1. Cu3Ag [C2/c, monoclinic]: r2SCAN meta-GGA imaginary part of the interband dielectric function at 3 eV 6.1, imaginary part of the interband dielectric function at 5 eV 5.0
2. Ba2NiPt [R3m, rhombohedral]: r2SCAN+rVV10 imaginary part of the interband dielectric function at 3 eV 6.5, imaginary part of the interband dielectric function at 5 eV 4.3
3. MgNiGa2 [Cmcm]: r2SCAN meta-GGA imaginary part of the interband dielectric function at 0.5 eV 51, imaginary part of the interband dielectric function at 0.75 eV 42, imaginary part of the interband dielectric function at 1 eV 30, imaginary part of the interband dielectric function at 1.25 eV 24, imaginary part of the interband dielectric function at 1.5 eV 17, imaginary part of the interband dielectric function at 2 eV 16
4. Zr3Ru3SiP2 [P-62m, hexagonal]: r2SCAN meta-GGA imaginary part of the interband dielectric function at 3 eV 21, imaginary part of the interband dielectric function at 5 eV 9.9
5. Ba2Ag3AuZn4 [P-4m2, tetragonal]: r2SCAN meta-GGA imaginary part of the interband dielectric function at 0.5 eV 69, imaginary part of the interband dielectric function at 0.75 eV 44, imaginary part of the interband dielectric function at 1 eV 34, imaginary part of the interband dielectric function at 1.25 eV 30, imaginary part of the interband dielectric function at 1.5 eV 22, imaginary part of the interband dielectric function at 2 eV 18
6. ordered NbW0.25Mo0.75 [P4/mmm, tetragonal]: r2SCAN meta-GGA imaginary part of the interband dielectric function at 0.5 eV 53, imaginary part of the interband dielectric function at 0.75 eV 31, imaginary part of the interband dielectric function at 1 eV 27, imaginary part of the interband dielectric function at 1.25 eV 27, imaginary part of the interband dielectric function at 1.5 eV 29, imaginary part of the interband dielectric function at 2 eV 19
7. LaRh2As2 [C2/m, monoclinic]: r2SCAN meta-GGA imaginary part of the interband dielectric function at 0.5 eV 28, imaginary part of the interband dielectric function at 0.75 eV 27, imaginary part of the interband dielectric function at 1 eV 24, imaginary part of the interband dielectric function at 1.25 eV 19, imaginary part of the interband dielectric function at 1.5 eV 19, imaginary part of the interband dielectric function at 2 eV 14
8. La2Al3Si2 [C2/m, monoclinic]: r2SCAN meta-GGA imaginary part of the interband dielectric function at 0.5 eV 40, imaginary part of the interband dielectric function at 0.75 eV 44, imaginary part of the interband dielectric function at 1 eV 41, imaginary part of the interband dielectric function at 1.25 eV 35, imaginary part of the interband dielectric function at 1.5 eV 31, imaginary part of the interband dielectric function at 2 eV 27
9. YbPdIn2 [Cmcm, orthorhombic]: r2SCAN meta-GGA imaginary part of the interband dielectric function at 0.5 eV 112, imaginary part of the interband dielectric function at 0.75 eV 42, imaginary part of the interband dielectric function at 1 eV 28, imaginary part of the interband dielectric function at 1.25 eV 26, imaginary part of the interband dielectric function at 1.5 eV 23, imaginary part of the interband dielectric function at 2 eV 15
10. La3Ir2PtZn3 [P-62m, hexagonal]: r2SCAN meta-GGA imaginary part of the interband dielectric function at 3 eV 14, imaginary part of the interband dielectric function at 5 eV 8.2
11. LaAu2Al4Ge [P4/nmm, tetragonal]: r2SCAN meta-GGA imaginary part of the interband dielectric function at 3 eV 21, imaginary part of the interband dielectric function at 5 eV 7.3
12. ZrIrPdSn [F-43m]: r2SCAN meta-GGA imaginary part of the interband dielectric function at 3 eV 17, imaginary part of the interband dielectric function at 5 eV 13
13. Sr2PtCuGa4 [Amm2]: r2SCAN meta-GGA imaginary part of the interband dielectric function at 3 eV 11, imaginary part of the interband dielectric function at 5 eV 5.0
14. CaIrZn [Imma, orthorhombic]: r2SCAN meta-GGA imaginary part of the interband dielectric function at 3 eV 8.7, imaginary part of the interband dielectric function at 5 eV 5.4
15. Sc3NbCo4 [I4/mmm, tetragonal]: r2SCAN meta-GGA imaginary part of the interband dielectric function at 0.5 eV 47, imaginary part of the interband dielectric function at 0.75 eV 25, imaginary part of the interband dielectric function at 1 eV 15, imaginary part of the interband dielectric function at 1.25 eV 15, imaginary part of the interband dielectric function at 1.5 eV 17, imaginary part of the interband dielectric function at 2 eV 19
16. Hf3Cu4Sn2 [P-62m]: r2SCAN meta-GGA imaginary part of the interband dielectric function at 3 eV 14, imaginary part of the interband dielectric function at 5 eV 10
17. FeCuAl2 [P4/mmm, tetragonal]: r2SCAN meta-GGA imaginary part of the interband dielectric function at 3 eV 14, imaginary part of the interband dielectric function at 5 eV 12
18. AgI2Br4 [P1]: r2SCAN+rVV10 imaginary part of the interband dielectric function at 3 eV 3.4, imaginary part of the interband dielectric function at 5 eV 0.87
19. La4Ni2Al5 [P2/m, monoclinic]: r2SCAN meta-GGA imaginary part of the interband dielectric function at 3 eV 12, imaginary part of the interband dielectric function at 5 eV 6.3
20. Y2ScCu3 [P4/mmm, tetragonal]: r2SCAN meta-GGA imaginary part of the interband dielectric function at 3 eV 6.7, imaginary part of the interband dielectric function at 5 eV 7.9
21. hcp Pt [P63/mmc]: r2SCAN meta-GGA imaginary part of the interband dielectric function at 3 eV 13, imaginary part of the interband dielectric function at 5 eV 5.1
22. NiAu2Sn4 [R-3m, rhombohedral]: r2SCAN meta-GGA imaginary part of the interband dielectric function at 3 eV 13, imaginary part of the interband dielectric function at 5 eV 4.8
23. MnPt5Si [P4/mmm, tetragonal]: r2SCAN meta-GGA imaginary part of the interband dielectric function at 0.5 eV 46, imaginary part of the interband dielectric function at 0.75 eV 29, imaginary part of the interband dielectric function at 1 eV 24, imaginary part of the interband dielectric function at 1.25 eV 23, imaginary part of the interband dielectric function at 1.5 eV 24, imaginary part of the interband dielectric function at 2 eV 29
24. Zr4AuC2P [P-6m2, hexagonal]: r2SCAN meta-GGA imaginary part of the interband dielectric function at 0.5 eV 38, imaginary part of the interband dielectric function at 0.75 eV 39, imaginary part of the interband dielectric function at 1 eV 53, imaginary part of the interband dielectric function at 1.25 eV 38, imaginary part of the interband dielectric function at 1.5 eV 17, imaginary part of the interband dielectric function at 2 eV 6.8